First-principles data

At the DFT-r2SCAN level, NiAgB<sub>2</sub>Cl<sub>8</sub> in P-3m1 (remark: another spin order may be lower) shows a total magnetic moment of 1.00 μB per formula unit.
According to r²SCAN+rVV10, La<sub>4</sub>N<sub>2</sub>S<sub>3</sub> in Pnnm has a total magnetic moment of 0.00 μB per formula unit.
According to r²SCAN+U, Ca<sub>3</sub>MnO<sub>4</sub> (calcium manganese oxide) in C2/m has a total magnetic moment of 0.00 μB per formula unit.
According to DFT-r2SCAN, Zr<sub>5</sub>Al<sub>3</sub>O (zirconium aluminum oxide) in P6<sub>3</sub>/mcm has a total magnetic moment of 0.00 μB per formula unit.
According to r²SCAN+SOC, Ca<sub>2</sub>MnS<sub>3</sub> (calcium manganese sulfide) in P-3m1 (remark: not the ground state) has a total magnetic moment of 5.00 μB per formula unit.
At the r²SCAN+rVV10 level, VTe<sub>2</sub> (vanadium(IV) telluride) in R-3m shows a total magnetic moment of 0.00 μB per formula unit.
At the r²SCAN+rVV10 level, TlSbTe<sub>2</sub> (thallium antimony ditelluride) in R-3m shows a total magnetic moment of 0.00 μB per formula unit.
At the DFT-r2SCAN level, Sr<sub>2</sub>GeO<sub>4</sub> (strontium orthogermanate) in P-3m1 shows a total magnetic moment of 0.00 μB per formula unit.
At the LAK level, perovskite sodium trifluoromanganate (remark: in its own antiferromagnetic order) shows a total magnetic moment of 0.00 μB per formula unit.
At the DFT (LDA) level, cochromite (cobalt(II) chromite) shows a total magnetic moment of 3.00 μB per formula unit.
At the DFT-r2SCAN level, CsBeP in P4/nmm shows a total magnetic moment of 0.00 μB per formula unit.
According to DFT-r2SCAN, BaMg2Sn in I4/mmm has a total magnetic moment of 0.00 μB per formula unit.
At the DFT-r2SCAN level, intermetallic Fe<sub>2</sub>Ga<sub>3</sub>Al<sub>5</sub> in P4/mmm shows a total magnetic moment of 0.00 μB per formula unit.
At the LAK level, L12 FePt<sub>3</sub> in Pm-3m shows a total magnetic moment of 5.1 μB per formula unit.
According to r²SCAN+rVV10, Tl2SnTe2 in P1 has a total magnetic moment of 0.00 μB per formula unit.
At the DFT-PBE level, Sc<sub>5</sub>NiSi<sub>4</sub> (scandium nickel silicide) in C2/c shows a total magnetic moment of 0.00 μB per formula unit.